Calculated properties

1. Fe5Si7 (I4mm, no. 107), (001) plane strained biaxially by -3%: r²SCAN calculated Eg 0.00 eV
2. SrRuCdH6 (R3m, no. 160): HSE unit-cell parameter a 4.964 angstrom, lattice parameter c 14.13 angstrom, density 5.073 g/cm³, average nearest-neighbour interatomic distance 1.840 angstrom
3. Zr4InBi2 (I-42d, no. 122): r²SCAN magnitude of the In quadrupole coupling constant 2.90 MHz, highest nuclear quadrupole resonance frequency of indium 0.483 MHz, Vzz(Bi) 11.6 ×10²¹ V/m², quadrupole asymmetry parameter for bismuth 0.50, magnitude of the Bi quadrupole coupling constant 119 MHz, highest nuclear quadrupole resonance frequency of bismuth 19.4 MHz
4. HfZr3TiO10 (R3m): r²SCAN CBM effective mass 3.44 m_e
5. MgCuSi2P4 (I-4): r²SCAN saturation magnetization 0.030 T, spin polarisation P(EF) -5 %
6. 15R-SiC, titanium on the silicon site, 3a (0, 0, 0.27), allowed μi giving the lowest defect ΔHf: r²SCAN with HSE06 band edges defect formation enthalpy with the Fermi energy at midgap 2.37 eV
7. Mn2AlB2 (P4/mbm, no. 127): r²SCAN optical reflectivity R at 450 nm 46 %, optical reflectivity R at 550 nm 53 %, optical reflectivity R at 633 nm 52 %, optical reflectivity R at 650 nm 51 %
8. hcp Cd, at 3 GPa: GGA-PBEsol electronic DOS in a window of about ±0.2 eV centered on the Fermi energy 0.219 states/eV per atom, average vF 14.04 10⁵ m/s, Drude plasma energy ħω_p averaged over directions 8.132 eV, ab-plane unscreened plasma frequency 7.714 eV, free-carrier plasma energy in the c direction 8.907 eV, orientation-averaged ρλ product 11.84 10⁻¹⁶ Ω m²
9. Sc3AsSe2 (C2/m, no. 12): r²SCAN bulk elastic modulus 86 GPa
10. Er2H2I3Cl (P3m1, no. 156): r²SCAN+rVV10 (remark: 4f levels left out) convex hull distance ΔE_hull 14 meV per atom, density 6.50 g/cm³, E_form (SOC) -1.529 eV/atom
11. Ba4Pd3Cu (Pmm2, no. 25): r²SCAN NN Pd–Cu separation 2.65 angstrom, NN Pd–Pd separation 2.92 angstrom, NN Ba–Pd separation 3.20 angstrom, NN Ba–Cu separation 3.23 angstrom
12. La3DyO6 (R-3, no. 148): r²SCAN electron eff. mass (ab plane) 0.65 m_e, conduction-band effective mass along c 0.56 m_e